Calculated properties

| crystal | space group | theory | result |
|---|---|---|---|
| Ta6FeP2 | P-62m | DFT-r2SCAN | volume of the unit cell (9 atoms) 140.4 Å³; volume per atom 15.60 Å³ |
| sulvanite-type Cu$_3$S$_4$Ta | P$\bar{4}$3m, cubic | rSCAN | volume of the unit cell (Z = 1) 166.2 Å³ |
| KNaGa2Te4 | C2/c | r2SCAN+rVV10 | volume of the unit cell (64 atoms) 2135 Å³; volume per atom 33.36 Å³ |
| S$_4$TiZr | C2/m, monoclinic | MACE-MPA-0 (machine-learned potential) | volume of the unit cell 538.6 Å³; number of formula units Z 4 |